Simulation summary

According to SevenNet-0 (machine-learned potential), hexagonal Mn3Sn has a volume of the unit cell (Z = 2) of 114.8 Å³.
According to GGA-PBEsol, TaNbPN in P1 has a cell volume V (8 atoms) of 106.6 Å³ and a volume per atom of 13.32 Å³.
According to GGA-PBEsol, HfZrSi2O8 in Immm has a cell volume of 245.2 Å³, a number of formula units Z of 2 and a volume per atom of 10.22 Å³.
At the r²SCAN level, Cr3W6Mo2 in C2/m shows a cell volume of 325.0 Å³ and a number of formula units Z of 2.
At the rMS-RPBEl level, La2IrRh in Fm-3m shows a unit cell volume (Z = 4) of 363.8 Å³.
At the r²SCAN level, YAg3 in I4/mmm shows a unit-cell volume of 161.0 Å³, a number of formula units Z of 2 and a volume per atom of 20.13 Å³.
According to vdW-DF-cx, rock-salt SnTe in Fm-3m has a cell volume V of 257.8 Å³, a number of formula units Z of 4 and a volume per atom of 32.23 Å³.
According to HSE, FeCo2B4 in Immm (remark: doubtful) has a conventional cell volume of 108.2 Å³, a number of atoms in the cell of 14 and a volume per atom of 7.729 Å³.
At the r2SCAN+rVV10 level, cubic Laves phase CaRh2 shows a volume of the unit cell (24 atoms) of 419.5 Å³.
At the GGA-PBE level, Y2Ni3Ge4 in Cmce shows a unit cell volume (36 atoms) of 586.4 Å³.
At the MACE-MPA-0 (machine-learned potential) level, ReNiP in F-43m shows a volume of the conventional unit cell (Z = 4) of 162.9 Å³ and a volume per atom of 13.57 Å³.
According to GGA-PBEsol, Ti4Co7Ge6 in Im-3m has a cell volume (Z = 2) of 432.0 Å³ and a volume per atom of 12.71 Å³.